Calculated properties

With DFT (r2SCAN), we obtain for LaRh2GaSb (P4/nmm, #129) a Ga 4s PDOS per atom integrated over occupied states of 1.1, a barycentre of the filled part of the Ga 4s band referenced to the Fermi energy of -6.68 eV, a Ga 4p PDOS per atom integrated over occupied states of 2.0, a barycentre of the filled part of the Ga 4p band referenced to the Fermi energy of -2.85 eV, a Sb 5s PDOS per atom integrated over occupied states of 1.4 and a barycentre of the filled part of the Sb 5s band referenced to the Fermi energy of -10.32 eV.